Formula & Symmetry & Functional & Result \\
\hline
monoclinic VMo$_2$Pd$_8$ & C2/m & DFT (r2SCAN) & 3d-projected electron count per V site in the occupied bands 3.7; E$_F$-referenced center of mass of the occupied V 3d partial DOS -1.85 eV; 4d-projected electron count per Mo site in the occupied bands 5.1; E$_F$-referenced center of mass of the occupied Mo 4d partial DOS -2.57 eV; 4d-projected electron count per Pd site in the occupied bands 9.2; E$_F$-referenced center of mass of the occupied Pd 4d partial DOS -3.19 eV \\
hexagonal Hf$_4$GaC$_2$S & P$\bar{6}$m2 & DFT (r2SCAN) & 2p-projected electron count per C site in the occupied bands 3.3; E$_F$-referenced center of mass of the occupied C 2p partial DOS -3.74 eV; 3p-projected electron count per S site in the occupied bands 4.6; E$_F$-referenced center of mass of the occupied S 3p partial DOS -5.46 eV \\
SmCoAsO & P4/nmm & DFT (r2SCAN) & 5d-projected electron count per Sm site in the occupied bands 1.5; E$_F$-referenced center of mass of the occupied Sm 5d partial DOS -4.52 eV; 3d-projected electron count per Co site in the occupied bands 8.0; E$_F$-referenced center of mass of the occupied Co 3d partial DOS -1.95 eV; 4s-projected electron count per As site in the occupied bands 1.6; E$_F$-referenced center of mass of the occupied As 4s partial DOS -11.89 eV \\
hexagonal Hf$_4$In$_3$ & P6/mmm & DFT (r2SCAN) & 5d-projected electron count per Hf site in the occupied bands 3.0; E$_F$-referenced center of mass of the occupied Hf 5d partial DOS -1.53 eV; 5s-projected electron count per In site in the occupied bands 0.9; E$_F$-referenced center of mass of the occupied In 5s partial DOS -6.62 eV; 5p-projected electron count per In site in the occupied bands 2.4; E$_F$-referenced center of mass of the occupied In 5p partial DOS -3.44 eV \\
tetragonal LaPtAl$_2$Si & I4mm & DFT (r2SCAN) & 3p-projected electron count per Al site in the occupied bands 2.0; E$_F$-referenced center of mass of the occupied Al 3p partial DOS -3.68 eV; 3p-projected electron count per Si site in the occupied bands 2.9; E$_F$-referenced center of mass of the occupied Si 3p partial DOS -3.18 eV \\
monoclinic Na$_3$LaY$_2$Se$_6$ & C2/m & r2SCAN+rVV10 & 5d-projected electron count per La site in the occupied bands 1.8; 4f-projected electron count per La site in the occupied bands 0.2; band center ε_4f − E$_{VBM}$ of occupied La states -0.88 eV; 4d-projected electron count per Y site in the occupied bands 1.8; 4p-projected electron count per Se site in the occupied bands 4.9; band center ε_4p − E$_{VBM}$ of occupied Se states -1.46 eV \\
orthorhombic Sc$_3$NiRu$_2$ & Cmmm & DFT (r2SCAN) & 3d-projected electron count per Sc site in the occupied bands 1.8; E$_F$-referenced center of mass of the occupied Sc 3d partial DOS -1.92 eV; 3d-projected electron count per Ni site in the occupied bands 8.9; E$_F$-referenced center of mass of the occupied Ni 3d partial DOS -1.82 eV; 4d-projected electron count per Ru site in the occupied bands 7.6; E$_F$-referenced center of mass of the occupied Ru 4d partial DOS -1.83 eV \\
TlBa2ReN4 & P21/m & DFT (r2SCAN) & 5d-projected electron count per Re site in the occupied bands 4.5; band center ε_5d − E$_{VBM}$ of occupied Re states -3.98 eV; 2p-projected electron count per N site in the occupied bands 4.2; band center ε_2p − E$_{VBM}$ of occupied N states -2.06 eV \\
trigonal Ca$_2$PtGa$_6$ & P$\bar{3}$m1 & DFT (r2SCAN) & 5d-projected electron count per Pt site in the occupied bands 9.0; E$_F$-referenced center of mass of the occupied Pt 5d partial DOS -3.77 eV; 4s-projected electron count per Ga site in the occupied bands 1.2; E$_F$-referenced center of mass of the occupied Ga 4s partial DOS -6.37 eV; 4p-projected electron count per Ga site in the occupied bands 2.3; E$_F$-referenced center of mass of the occupied Ga 4p partial DOS -3.49 eV \\
RhTi3S6 & R-3 & DFT (r2SCAN) & 4d-projected electron count per Rh site in the occupied bands 7.9; E$_F$-referenced center of mass of the occupied Rh 4d partial DOS -3.12 eV; 3d-projected electron count per Ti site in the occupied bands 2.8; E$_F$-referenced center of mass of the occupied Ti 3d partial DOS -3.25 eV; 3p-projected electron count per S site in the occupied bands 4.5; E$_F$-referenced center of mass of the occupied S 3p partial DOS -4.14 eV \\
tetragonal Ca$_2$Ir$_3$ZnGa$_4$ & P$\bar{4}$m2 & DFT (r2SCAN) & 5d-projected electron count per Ir site in the occupied bands 8.3; E$_F$-referenced center of mass of the occupied Ir 5d partial DOS -2.55 eV; 3d-projected electron count per Zn site in the occupied bands 9.9; E$_F$-referenced center of mass of the occupied Zn 3d partial DOS -7.72 eV; 4s-projected electron count per Ga site in the occupied bands 1.3; E$_F$-referenced center of mass of the occupied Ga 4s partial DOS -6.99 eV \\
tetragonal LaAgBi$_2$ & P4/nmm & r2SCAN+rVV10 & 5d-projected electron count per La site in the occupied bands 2.2; 4f-projected electron count per La site in the occupied bands 0.2; E$_F$-referenced center of mass of the occupied La 4f partial DOS -1.19 eV; 4d-projected electron count per Ag site in the occupied bands 9.8; E$_F$-referenced center of mass of the occupied Ag 4d partial DOS -4.70 eV; 6s-projected electron count per Bi site in the occupied bands 1.7 \\
ScTiZn2 & Fm-3m & DFT (r2SCAN) & 3d-projected electron count per Sc site in the occupied bands 2.2; E$_F$-referenced center of mass of the occupied Sc 3d partial DOS -1.62 eV; 3d-projected electron count per Ti site in the occupied bands 3.1; E$_F$-referenced center of mass of the occupied Ti 3d partial DOS -1.26 eV; 3d-projected electron count per Zn site in the occupied bands 9.9; E$_F$-referenced center of mass of the occupied Zn 3d partial DOS -7.25 eV \\
monoclinic Sc$_2$Ir$_2$Zn & C2/c & DFT (r2SCAN) & 3d-projected electron count per Sc site in the occupied bands 1.8; E$_F$-referenced center of mass of the occupied Sc 3d partial DOS -2.59 eV; 5d-projected electron count per Ir site in the occupied bands 8.2; E$_F$-referenced center of mass of the occupied Ir 5d partial DOS -2.94 eV; 3d-projected electron count per Zn site in the occupied bands 9.9; E$_F$-referenced center of mass of the occupied Zn 3d partial DOS -7.29 eV \\
trigonal RbNaNpF$_6$ & P$\bar{3}$1c & r2SCAN+U & 4p-projected electron count per Rb site in the occupied bands 6.0; band center ε_4p − E$_{VBM}$ of occupied Rb states -8.81 eV; 6d-projected electron count per Np site in the occupied bands 1.2; band center ε_6d − E$_{VBM}$ of occupied Np states -4.30 eV; 5f-projected electron count per Np site in the occupied bands 3.6; band center ε_5f − E$_{VBM}$ of occupied Np states -0.80 eV \\
orthorhombic Fe$_5$Ga$_3$ & Cmmm & DFT (r2SCAN) & 3d-projected electron count per Fe site in the occupied bands 6.7; E$_F$-referenced center of mass of the occupied Fe 3d partial DOS -2.94 eV; 4s-projected electron count per Ga site in the occupied bands 1.2; E$_F$-referenced center of mass of the occupied Ga 4s partial DOS -7.61 eV; 4p-projected electron count per Ga site in the occupied bands 2.6; E$_F$-referenced center of mass of the occupied Ga 4p partial DOS -4.33 eV \\
monoclinic RaBe(PO$_4$)F & Cc & DFT (r2SCAN) & 3p-projected electron count per P site in the occupied bands 1.1; band center ε_3p − E$_{VBM}$ of occupied P states -4.71 eV; 2p-projected electron count per O site in the occupied bands 5.1; band center ε_2p − E$_{VBM}$ of occupied O states -2.36 eV; 2p-projected electron count per F site in the occupied bands 5.7; band center ε_2p − E$_{VBM}$ of occupied F states -2.84 eV \\
hedenbergite (CaFeSi$_2$O$_6$) & - & r2SCAN+U & 3d-projected electron count per Fe site in the occupied bands 6.2; band center ε_3d − E$_{VBM}$ of occupied Fe states -3.41 eV; 3p-projected electron count per Si site in the occupied bands 0.9; band center ε_3p − E$_{VBM}$ of occupied Si states -6.83 eV; 2p-projected electron count per O site in the occupied bands 5.2; band center ε_2p − E$_{VBM}$ of occupied O states -5.08 eV \\
monoclinic NaYb(BH$_4$)$_4$ & C2/c & DFT (r2SCAN) & 1s-projected electron count per H site in the occupied bands 0.9; band center ε_1s − E$_{VBM}$ of occupied H states -2.63 eV \\
triclinic C$_{22}$H$_{18}$N$_4$O$_6$ & P$\bar{1}$ & r2SCAN+rVV10 & 2p-projected electron count per C site in the occupied bands 2.6; band center ε_2p − E$_{VBM}$ of occupied C states -5.09 eV; 1s-projected electron count per H site in the occupied bands 0.6; band center ε_1s − E$_{VBM}$ of occupied H states -6.25 eV; 2p-projected electron count per O site in the occupied bands 4.6; band center ε_2p − E$_{VBM}$ of occupied O states -3.37 eV \\
La2YMg & P4mm & DFT (r2SCAN) & 5d-projected electron count per La site in the occupied bands 2.4; E$_F$-referenced center of mass of the occupied La 5d partial DOS -0.94 eV; 4f-projected electron count per La site in the occupied bands 0.1; E$_F$-referenced center of mass of the occupied La 4f partial DOS -0.61 eV; 4d-projected electron count per Y site in the occupied bands 2.1; E$_F$-referenced center of mass of the occupied Y 4d partial DOS -0.96 eV \\
RaGa2Br8 & C2/m & r2SCAN+rVV10 & 4s-projected electron count per Ga site in the occupied bands 0.9; band center ε_4s − E$_{VBM}$ of occupied Ga states -7.07 eV; 4p-projected electron count per Ga site in the occupied bands 1.6; 4p-projected electron count per Br site in the occupied bands 5.4; band center ε_4p − E$_{VBM}$ of occupied Br states -1.29 eV \\
orthorhombic strontium diiodide & Pbca & r2SCAN+rVV10 & 5p-projected electron count per I site in the occupied bands 5.7; band center ε_5p − E$_{VBM}$ of occupied I states -1.20 eV \\
Ba8RhAu2In & P2/m & DFT (r2SCAN) & 5p-projected electron count per Ba site in the occupied bands 6.0; E$_F$-referenced center of mass of the occupied Ba 5p partial DOS -14.46 eV; 4d-projected electron count per Rh site in the occupied bands 9.1; E$_F$-referenced center of mass of the occupied Rh 4d partial DOS -1.89 eV; 5d-projected electron count per Au site in the occupied bands 9.9; E$_F$-referenced center of mass of the occupied Au 5d partial DOS -4.84 eV \\
tetragonal Ti$_5$CrGa$_2$ & P$\bar{4}$m2 & DFT (r2SCAN) & 3d-projected electron count per Ti site in the occupied bands 2.9; E$_F$-referenced center of mass of the occupied Ti 3d partial DOS -1.39 eV; 3d-projected electron count per Cr site in the occupied bands 5.0; E$_F$-referenced center of mass of the occupied Cr 3d partial DOS -1.86 eV; 4s-projected electron count per Ga site in the occupied bands 1.2; E$_F$-referenced center of mass of the occupied Ga 4s partial DOS -7.04 eV \\
monoclinic KAcW$_2$O$_8$ & C2/m & DFT (r2SCAN) & 5d-projected electron count per W site in the occupied bands 3.1; band center ε_5d − E$_{VBM}$ of occupied W states -3.78 eV; 2p-projected electron count per O site in the occupied bands 4.8; band center ε_2p − E$_{VBM}$ of occupied O states -2.04 eV \\
RbTe3O6F & R-3 & DFT (r2SCAN) & 2p-projected electron count per O site in the occupied bands 5.0; band center ε_2p − E$_{VBM}$ of occupied O states -2.80 eV; 2p-projected electron count per F site in the occupied bands 5.7; band center ε_2p − E$_{VBM}$ of occupied F states -3.56 eV \\
tetragonal FeIr$_3$ & P4/mmm & DFT (r2SCAN) & 3d-projected electron count per Fe site in the occupied bands 6.5; E$_F$-referenced center of mass of the occupied Fe 3d partial DOS -3.51 eV; 5d-projected electron count per Ir site in the occupied bands 7.9; E$_F$-referenced center of mass of the occupied Ir 5d partial DOS -3.76 eV \\
tetragonal WFe$_3$Pt$_{12}$ & P4/mmm & DFT (r2SCAN) & 5d-projected electron count per W site in the occupied bands 4.8; E$_F$-referenced center of mass of the occupied W 5d partial DOS -4.20 eV; 3d-projected electron count per Fe site in the occupied bands 6.3; E$_F$-referenced center of mass of the occupied Fe 3d partial DOS -4.22 eV; 5d-projected electron count per Pt site in the occupied bands 9.0; E$_F$-referenced center of mass of the occupied Pt 5d partial DOS -3.87 eV \\
tetragonal WFePd$_6$ & P4/mmm & DFT (r2SCAN) & 5d-projected electron count per W site in the occupied bands 4.7; E$_F$-referenced center of mass of the occupied W 5d partial DOS -3.62 eV; 3d-projected electron count per Fe site in the occupied bands 6.4; E$_F$-referenced center of mass of the occupied Fe 3d partial DOS -3.72 eV; 4d-projected electron count per Pd site in the occupied bands 9.3; E$_F$-referenced center of mass of the occupied Pd 4d partial DOS -3.53 eV \\
monoclinic lutetium molybdate & C2/c & DFT (r2SCAN) & 2p-projected electron count per O site in the occupied bands 4.7; band center ε_2p − E$_{VBM}$ of occupied O states -2.19 eV \\
cerussite (PbCO3) & Pnma & DFT (r2SCAN) & 2p-projected electron count per O site in the occupied bands 4.7; band center ε_2p − E$_{VBM}$ of occupied O states -3.13 eV \\